* cubic Ca₃PCl₃: r2SCAN meta-GGA bulk modulus B 44 GPa
* cubic AuBeAl (F4̄3m, No. 216): r2SCAN meta-GGA bulk modulus B 116 GPa
* EuHCl (P4/nmm): r2SCAN meta-GGA bulk modulus B 45 GPa
* monoclinic CoFeO₂(OH)₂ (P2₁/c, No. 14): r2SCAN+U bulk modulus B 184 GPa
* cubic Gd₂Mg₂PdAg₃ (Pn3̄m, No. 224): DFT (PBE) bulk modulus B 66 GPa
* hexagonal cerium(III) bromide (P6₃/m, No. 176): r2SCAN meta-GGA bulk modulus B 30 GPa
* Rb3KI4 (Pm-3m): DFT (PBE) bulk modulus B 10 GPa
* Zr2Fe3Si (P63/mmc): r2SCAN meta-GGA bulk modulus B 146 GPa
* trigonal Hf₃MoAl₂N₂ (P3m1, No. 156): MACE-MPA-0 (machine-learned potential) bulk modulus B 153 GPa
* NaEuS2 (R-3m): r2SCAN meta-GGA bulk modulus B 42 GPa
* hexagonal YLuCo₆B₄ (P6/mmm, No. 191): PET-OMAD-S (machine-learned potential) bulk modulus B 211 GPa
* rock-salt tin(II) telluride (Fm3̄m, No. 225): DFT (PBE) bulk modulus B 38 GPa; vs observed: bulk modulus 42 GPa (NaCl type, mean cation polyhedral modulus, equals crystal's by symmetry)